First-principles data

With r²SCAN, we obtain for BaLa₅Sn₃ (P6₃/mcm, hexagonal) a tin 5s occupation number per atom of 1.4, a band center ε_5s − EF of occupied Sn states of -7.05 eV, a tin 5p occupation number per atom of 3.1 and a band center ε_5p − EF of occupied Sn states of -1.78 eV.

With r²SCAN, we obtain for MgHfIrAl (F-43m, cubic) a hafnium 5d occupation number per atom of 3.5, a VBM-referenced center of mass of the occupied Hf 5d partial DOS of -2.25 eV, an iridium 5d occupation number per atom of 8.0, a VBM-referenced center of mass of the occupied Ir 5d partial DOS of -2.88 eV, an aluminum 3p occupation number per atom of 2.8 and a VBM-referenced center of mass of the occupied Al 3p partial DOS of -2.94 eV.

Calculations on Pd₂Ga (Pnma, orthorhombic) with r²SCAN yield a palladium 4d occupation number per atom of 9.3, a band center ε_4d − EF of occupied Pd states of -3.11 eV, a gallium 4s occupation number per atom of 1.2, a band center ε_4s − EF of occupied Ga states of -7.05 eV, a gallium 4p occupation number per atom of 2.0 and a band center ε_4p − EF of occupied Ga states of -3.86 eV.

Calculations on Y5Cu2Ga (I4/mcm) with r²SCAN yield a gallium 4p occupation number per atom of 2.7 and a band center ε_4p − EF of occupied Ga states of -1.48 eV.

Calculations on K₃InF₆ (P2₁/c, monoclinic) with r²SCAN yield a potassium 3p occupation number per atom of 6.0, a VBM-referenced center of mass of the occupied K 3p partial DOS of -9.21 eV, an indium 5s occupation number per atom of 0.4, a VBM-referenced center of mass of the occupied In 5s partial DOS of -3.27 eV, an indium 5p occupation number per atom of 0.5 and a VBM-referenced center of mass of the occupied In 5p partial DOS of -1.74 eV.

With r²SCAN, we obtain for Ti₂Fe₃ (I4/mmm, tetragonal) a titanium 3d occupation number per atom of 2.9, a band center ε_3d − EF of occupied Ti states of -1.96 eV, an iron 3d occupation number per atom of 6.8 and a band center ε_3d − EF of occupied Fe states of -2.11 eV.

Calculations on Na₃Gd(CO₃)₃ (Ama2, orthorhombic) with r²SCAN yield an oxygen 2p occupation number per atom of 4.8 and a VBM-referenced center of mass of the occupied O 2p partial DOS of -3.03 eV.

Calculations on AgSnSi₂Te₆ (C2/c, monoclinic) with r2SCAN+rVV10 yield a silver 4d occupation number per atom of 9.9, a band center ε_4d − EF of occupied Ag states of -4.09 eV, a tin 5s occupation number per atom of 1.8, a band center ε_5s − EF of occupied Sn states of -6.49 eV, a tin 5p occupation number per atom of 2.0 and a silicon 3p occupation number per atom of 2.5.

With r²SCAN, we obtain for Y₄PdPS₂ (P2/m, monoclinic) an yttrium 4d occupation number per atom of 2.0, a band center ε_4d − EF of occupied Y states of -3.12 eV, a palladium 4d occupation number per atom of 9.3, a band center ε_4d − EF of occupied Pd states of -3.53 eV, a phosphorus 3p occupation number per atom of 4.0 and a band center ε_3p − EF of occupied P states of -3.10 eV.

Calculations on NbCoP₂ (Pnma, orthorhombic) with r²SCAN yield a niobium 4d occupation number per atom of 4.4, a band center ε_4d − EF of occupied Nb states of -3.10 eV, a cobalt 3d occupation number per atom of 8.0, a band center ε_3d − EF of occupied Co states of -2.11 eV, a phosphorus 3p occupation number per atom of 3.5 and a band center ε_3p − EF of occupied P states of -4.37 eV.

Calculations on Y₅Mg₄Ru (P4/mmm, tetragonal) with r²SCAN yield an yttrium 4d occupation number per atom of 2.4, a band center ε_4d − EF of occupied Y states of -1.29 eV, a ruthenium 4d occupation number per atom of 7.5 and a band center ε_4d − EF of occupied Ru states of -1.76 eV.

With r²SCAN, we obtain for LaScNi4 (F-43m) a lanthanum 5d occupation number per atom of 2.9, a band center ε_5d − EF of occupied La states of -2.80 eV, a lanthanum 4f occupation number per atom of 0.3, a band center ε_4f − EF of occupied La states of -1.92 eV, a scandium 3d occupation number per atom of 1.8 and a band center ε_3d − EF of occupied Sc states of -2.44 eV.

Calculations on HfZn₁₆ (Cmcm, orthorhombic) with r²SCAN yield a hafnium 5d occupation number per atom of 4.4, a band center ε_5d − EF of occupied Hf states of -2.23 eV, a zinc 3d occupation number per atom of 10 and a band center ε_3d − EF of occupied Zn states of -7.83 eV.

Calculations on Hg3ZrS2F6 (P-3m1) with r²SCAN yield a mercury 5d occupation number per atom of 9.9, a VBM-referenced center of mass of the occupied Hg 5d partial DOS of -4.59 eV, a zirconium 4d occupation number per atom of 1.5, a VBM-referenced center of mass of the occupied Zr 4d partial DOS of -3.29 eV, a sulfur 3p occupation number per atom of 4.7 and a VBM-referenced center of mass of the occupied S 3p partial DOS of -1.37 eV.

Calculations on ZnMn₂GaO₆ (P1, triclinic) with r2SCAN+U yield a zinc 3d occupation number per atom of 9.9, a VBM-referenced center of mass of the occupied Zn 3d partial DOS of -5.31 eV, a manganese 3d occupation number per atom of 4.8, a VBM-referenced center of mass of the occupied Mn 3d partial DOS of -4.52 eV, a gallium 4s occupation number per atom of 0.5 and a VBM-referenced center of mass of the occupied Ga 4s partial DOS of -6.76 eV.

With r²SCAN, we obtain for Mg₁₇RhZn₁₁ (Cm, monoclinic) a rhodium 4d occupation number per atom of 9.0, a band center ε_4d − EF of occupied Rh states of -2.32 eV, a zinc 3d occupation number per atom of 10 and a band center ε_3d − EF of occupied Zn states of -7.64 eV.

Calculations on K₂VTe₃ (P-1, triclinic) with r2SCAN+rVV10 yield a potassium 3p occupation number per atom of 6.0, a VBM-referenced center of mass of the occupied K 3p partial DOS of -13.97 eV, a vanadium 3d occupation number per atom of 3.8, a VBM-referenced center of mass of the occupied V 3d partial DOS of -1.63 eV, a tellurium 5s occupation number per atom of 1.8 and a VBM-referenced center of mass of the occupied Te 5s partial DOS of -10.34 eV.

With r2SCAN+rVV10, we obtain for TaPdTe5 (Cmcm) a palladium 4d occupation number per atom of 9.2, a band center ε_4d − EF of occupied Pd states of -3.73 eV, a tantalum 5d occupation number per atom of 4.0, a band center ε_5d − EF of occupied Ta states of -2.85 eV, a tellurium 5s occupation number per atom of 1.9 and a band center ε_5s − EF of occupied Te states of -11.43 eV.

Calculations on Rh₄Pd₂Sn₂B (I4/mmm, tetragonal) with r²SCAN yield a rhodium 4d occupation number per atom of 8.4, a band center ε_4d − EF of occupied Rh states of -2.42 eV, a palladium 4d occupation number per atom of 9.2, a band center ε_4d − EF of occupied Pd states of -3.40 eV, a tin 5s occupation number per atom of 1.4 and a band center ε_5s − EF of occupied Sn states of -7.92 eV.

Calculations on LiLaTl₂ (Fm-3m, cubic) with r²SCAN yield a lanthanum 5d occupation number per atom of 2.3, a band center ε_5d − EF of occupied La states of -2.43 eV, a lanthanum 4f occupation number per atom of 0.2, a band center ε_4f − EF of occupied La states of -0.99 eV, a thallium 6s occupation number per atom of 1.4 and a band center ε_6s − EF of occupied Tl states of -6.65 eV.

Calculations on Sr₃Pd₂Al₉ (Immm, orthorhombic) with r²SCAN yield a palladium 4d occupation number per atom of 9.4, a band center ε_4d − EF of occupied Pd states of -3.65 eV, an aluminum 3p occupation number per atom of 2.4 and a band center ε_3p − EF of occupied Al states of -2.73 eV.

With r²SCAN, we obtain for Ca₄Ag₂ZnGa (R-3m, rhombohedral) a silver 4d occupation number per atom of 9.9, a band center ε_4d − EF of occupied Ag states of -4.88 eV, a zinc 3d occupation number per atom of 10, a band center ε_3d − EF of occupied Zn states of -7.36 eV, a gallium 4s occupation number per atom of 1.7 and a band center ε_4s − EF of occupied Ga states of -5.70 eV.

Calculations on CaLaCuGe (F-43m, cubic) with r²SCAN yield a lanthanum 5d occupation number per atom of 2.4, a band center ε_5d − EF of occupied La states of -2.45 eV, a lanthanum 4f occupation number per atom of 0.2, a band center ε_4f − EF of occupied La states of -1.50 eV, a copper 3d occupation number per atom of 9.8 and a band center ε_3d − EF of occupied Cu states of -2.97 eV.

Calculations on Y2RuIrZn (Imm2) with r²SCAN yield an yttrium 4d occupation number per atom of 2.1, a band center ε_4d − EF of occupied Y states of -2.39 eV, a ruthenium 4d occupation number per atom of 7.6, a band center ε_4d − EF of occupied Ru states of -1.86 eV, an iridium 5d occupation number per atom of 8.2 and a band center ε_5d − EF of occupied Ir states of -2.62 eV.

With r²SCAN, we obtain for rhodium orthophosphate (RhPO₄) (Imma, orthorhombic) a rhodium 4d occupation number per atom of 7.3, a VBM-referenced center of mass of the occupied Rh 4d partial DOS of -2.41 eV, a phosphorus 3p occupation number per atom of 1.1, a VBM-referenced center of mass of the occupied P 3p partial DOS of -6.68 eV, an oxygen 2p occupation number per atom of 4.9 and a VBM-referenced center of mass of the occupied O 2p partial DOS of -4.76 eV.

Calculations on Zr₄Mn₇Ge₆ (Im-3m, cubic) with r²SCAN yield a germanium 4p occupation number per atom of 3.2 and a band center ε_4p − EF of occupied Ge states of -3.38 eV.

Calculations on AlW₂MoO₈ (P2/c, monoclinic) with r2SCAN+U yield an oxygen 2p occupation number per atom of 5.0 and a VBM-referenced center of mass of the occupied O 2p partial DOS of -4.50 eV.

Calculations on La6AlSe5 (C2/m) with r2SCAN+rVV10 yield a lanthanum 5d occupation number per atom of 2.1, a band center ε_5d − EF of occupied La states of -2.83 eV, a lanthanum 4f occupation number per atom of 0.2, a band center ε_4f − EF of occupied La states of -2.19 eV, an aluminum 3p occupation number per atom of 2.2 and a band center ε_3p − EF of occupied Al states of -0.84 eV.

Calculations on C₁₈H₁₈SiSn (P-1, triclinic) with r2SCAN+rVV10 yield a tin 5s occupation number per atom of 1.1, a VBM-referenced center of mass of the occupied Sn 5s partial DOS of -6.31 eV, a tin 5p occupation number per atom of 2.1, a VBM-referenced center of mass of the occupied Sn 5p partial DOS of -2.02 eV, a silicon 3p occupation number per atom of 2.6 and a VBM-referenced center of mass of the occupied Si 3p partial DOS of -2.23 eV.

Calculations on Ca₄Zn₂Ga (R-3m, rhombohedral) with r²SCAN yield a zinc 3d occupation number per atom of 10, a band center ε_3d − EF of occupied Zn states of -7.41 eV, a gallium 4s occupation number per atom of 1.7, a band center ε_4s − EF of occupied Ga states of -5.82 eV, a gallium 4p occupation number per atom of 3.6 and a band center ε_4p − EF of occupied Ga states of -1.43 eV.

Calculations on distrontium divanadate (Sr₂V₂O₇) (P-1, triclinic) with r²SCAN yield a vanadium 3d occupation number per atom of 2.9, a VBM-referenced center of mass of the occupied V 3d partial DOS of -2.93 eV, an oxygen 2p occupation number per atom of 4.9 and a VBM-referenced center of mass of the occupied O 2p partial DOS of -1.79 eV.

With r²SCAN, we obtain for Sr2Pt4InSb3 (P-4m2) a platinum 5d occupation number per atom of 9.2, a band center ε_5d − EF of occupied Pt states of -3.51 eV, an indium 5s occupation number per atom of 1.3, a band center ε_5s − EF of occupied In states of -5.98 eV, an indium 5p occupation number per atom of 2.2 and a band center ε_5p − EF of occupied In states of -3.33 eV.